Simulation summary

According to r²SCAN, tetragonal TiFePt<sub>2</sub> (space group I4/mmm, No. 139) has a d ln μ/d ln V of the magnetic moment μ of 0.77 and a bulk modulus of 218 GPa.
At the PBEsol level, rhombohedral KLi<sub>2</sub>As (space group R-3m, No. 166) (at the lattice parameters of KLi<sub>2</sub>P) shows a mean nearest-neighbour distance of 2.654 Å and a mean bond length between the As site and its 6 nearest neighbours of 2.502 Å.
According to r²SCAN, TiV3Pd12 (space group P4/mmm) has an atomic volume of 14.7 Å³ per atom.
At the r²SCAN level, trigonal In<sub>3</sub>Ga<sub>3</sub>As<sub>4</sub>Sb<sub>2</sub> (space group P3m1, No. 156) shows an a-axis lattice constant of 4.274 Å, a c-axis length of 21.03 Å, a crystal density of 5.474 g/cm3 and a mean nearest-neighbour distance of 2.572 Å.
According to isotropic Eliashberg theory in r2SCAN, hexagonal TaB<sub>2</sub> has a superconducting critical temperature T<sub>c</sub> from the isotropic Eliashberg equations of 14.8 K.
According to r2SCAN+rVV10, weissbergite (TlSbS<sub>2</sub>) (space group P-1, No. 2) has a slope of E<sub>g</sub> versus pressure of -162 meV/GPa, a calculated slope of E<sub>g</sub> versus the natural logarithm of volume of 4.16 eV, a calculated derivative of the smallest direct gap with respect to ln V of 3.95 eV and a bulk modulus of 25.6 GPa.
According to r2SCAN+rVV10, Li2ScNpTe4 (space group P2/m) has a calculated VBM–CBM gap of 0.24 eV.
At the PBEsol+DMFT level, tetragonal V<sub>3</sub>As<sub>2</sub> (space group P4/m, No. 83) shows a max. long-lived d moment (PM state) of 1.854 Bohr magnetons and a largest instantaneous d-electron local moment of 2.501 Bohr magnetons.
At the r2SCAN+rVV10 with HSE06 band edges level, F-43m ZnTe(110) on Fm-3m BaS(100) shows a VBO (film relative to the substrate) of 0.88 eV and a CBO (film relative to the substrate) of -0.15 eV.
According to r²SCAN, double perovskite Ca<sub>2</sub>InSbO<sub>6</sub> has a Fröhlich polaron constant α of conduction electrons of 1.90, a polaronic binding energy of a conduction electron of 120 meV, an electron polaron mass of 0.60 m0, a hole Fröhlich parameter α<sub>h</sub> of 6.06 and an average LO phonon energy of 62 meV.
According to r²SCAN, tetragonal Li<sub>3</sub>VO<sub>4</sub> (space group I-42m, No. 121) has a lowest zone-center optical phonon frequency (negative if imaginary) of 246.6 cm⁻¹, a mean high-frequency relative permittivity of 3.081, a polarization-averaged long-wavelength refractive index of 1.755 and a linear birefringence (e-ray index minus o-ray index) of -0.003.
According to r²SCAN, rhombohedral Ba<sub>3</sub>Rh<sub>7</sub>B<sub>2</sub> (space group R-3m, No. 166) has an unscreened plasma frequency of 3.40 eV, an rms electron group velocity at E<sub>F</sub> of 4.01 ×10⁵ m/s, a ρ<sub>0</sub> × λ of 17.7 ×10⁻¹⁶ Ω m², a smallest principal plasma frequency of 2.86 eV, a maximum plasma frequency of 4.27 eV and a best-axis ρλ of 11.1 ×10⁻¹⁶ Ω m².
At the r2SCAN+rVV10 level, Ca12P5N2 (space group C2/m) shows a bulk resistivity times mean free path along the axis where the product is largest of 167 ×10⁻¹⁶ Ω m² and a spin polarization of the current of 56 %.
At the r2SCAN+rVV10 with HSE06 band edges level, P63/mmc Lu(10-10) on P-4m2 AlInP2(100) [zincblende (110)] (remark: this method failed a lab check: a barrier's change between two metals on one substrate) shows an E<sub>c</sub> − E<sub>F</sub> at the interface of 0.91 eV and an E<sub>F</sub> − E<sub>v</sub> at the interface of 1.28 eV.
According to r²SCAN, the (010) surface of Rb2LiLa(BO3)2 (space group P21/c) (ending in 2 O over B) has a surface energy γ of 0.99 J/m2.
According to r2SCAN+rVV10, for the best-conducting or the mean polarisation, monoclinic InTe<sub>5</sub> (space group Cm, No. 8) (remark: above a zero of ε1 at 0.78 eV that is too damped to count) has an energy of the first plasmon for the polarisation of highest conductivity or averaged over polarisations of 16.67 eV.
At the HSE06 level, YTlSnI6 (space group P312) shows a lowest zone-center optical phonon frequency (negative if imaginary) of 13.92 cm⁻¹.
At the r²SCAN level, LiBe2BO4 (space group Pmn21) (temperature: 300) shows a phonon thermal conductivity along the c axis at room temperature from r2SCAN Boltzmann transport calculations of 76.26 W/mK.
According to r²SCAN, orthorhombic V<sub>3</sub>NiRu<sub>2</sub> (space group Cmmm, No. 65) has a ⟨q<sub>Bader</sub>⟩(V) of 1.05 e, a ⟨q<sub>Bader</sub>⟩(Ni) of -0.91 e and a ⟨q<sub>Bader</sub>⟩(Ru) of -1.12 e.
According to HSE06, tetragonal CaIn<sub>2</sub>Te<sub>4</sub> (space group I4/m, No. 87) has a calculated smallest direct band-gap energy E<sub>g</sub>,dir of 2.26 eV, a calculated E<sub>g</sub> (with SOC) of 1.43 eV and a calculated direct band gap with SOC of 2.16 eV.
At the DD-RSH-CAM level, N incorporated on the Se sublattice (NSe) in orthorhombic CsTmZnSe<sub>3</sub> (space group Cmcm, No. 63) (4c (0, 0.95, 0.25)) (remark: further charges may be stable; 4f levels left out) shows a transition level (+3/0) above E<sub>v</sub> of 0.22 eV, a transition level (+3/0) below E<sub>c</sub> of 3.44 eV, an acceptor level (0/-1) above E<sub>v</sub> of 0.88 eV and an acceptor level (0/-1) below E<sub>c</sub> of 2.78 eV.
At the r2SCAN+U level, V2P2O7 (space group C2/m) shows a bulk modulus divided by modulus of rigidity of 2.01, a longitudinal acoustic velocity of 7.79 km/s, a transverse wave speed c<sub>T</sub> of 4.26 km/s, a Debye-averaged speed of sound of 4.75 km/s, a Debye temperature T<sub>D</sub> of 632 K and a minimum lattice thermal conductivity of 1.8 W/mK.
According to r²SCAN, orthorhombic CoFe<sub>5</sub> (space group Amm2, No. 38) (uniaxial [100] strain of +2.4%, laterally clamped) has a D(E) averaged from about 0.2 eV below to about 0.2 eV above E<sub>F</sub> of 0.939 states/eV per atom, a spin polarization near the Fermi level of -74.04 % and a maximum local spin moment of 2.629 Bohr magnetons.
According to r²SCAN, orthorhombic Ta<sub>3</sub>Co<sub>5</sub> (space group Cmcm, No. 63) has a magnetic moment of 0.00 μB per atom.
According to r2SCAN+U, Y2Ni2O7 (space group Fd-3m) has a shortest Ni–O bond length of 1.90 Å and a shortest Y–O bond length of 2.12 Å.
According to r²SCAN, the (0001) face of rhombohedral Hf<sub>2</sub>W<sub>3</sub>Ru (space group R-3m, No. 166) has a surface energy γ of 3.06 J/m2.
According to r2SCAN+rVV10, C16H15NO (space group P1) has an atomic volume of 8.9 Å³ per atom.
According to evGW0, cubic ordered Mg<sub>0.25</sub>Cd<sub>0.75</sub>S (space group P-43m, No. 215) has a calculated VBM–CBM gap of 3.27 eV.
According to r²SCAN, orthorhombic TiNbAuZn (space group Pmmm, No. 47) has a Ti 3d PDOS per atom integrated over occupied states of 2.9, an occupied Ti 3d band centre relative to E<sub>F</sub> of -1.57 eV, a Nb 4d PDOS per atom integrated over occupied states of 4.7, an occupied Nb 4d band centre relative to E<sub>F</sub> of -1.79 eV, an Au 5d PDOS per atom integrated over occupied states of 9.5 and an occupied Au 5d band centre relative to E<sub>F</sub> of -5.37 eV.
At the r²SCAN level, cubic Bi<sub>3</sub>Ga<sub>5</sub>O<sub>12</sub> (space group Ia-3d, No. 230) shows a magnetic moment of 0.00 μB per atom.
According to r2SCAN+U, monoclinic PbCo(SeO<sub>4</sub>)<sub>2</sub> (space group C2/m, No. 12) has a principal EFG component V<sub>zz</sub> at the Se site of -1.40 ×10²¹ V/m² and a Se-site field-gradient asymmetry parameter of 0.66.
According to r2SCAN+U, Sr7Mn4O12 (space group P21/c) has a bulk modulus divided by modulus of rigidity of 1.72, a longitudinal acoustic velocity of 5.58 km/s, a transverse wave speed c<sub>T</sub> of 3.19 km/s, a Debye-averaged speed of sound of 3.55 km/s, a Debye temperature T<sub>D</sub> of 432 K and a minimum lattice thermal conductivity of 1.1 W/mK.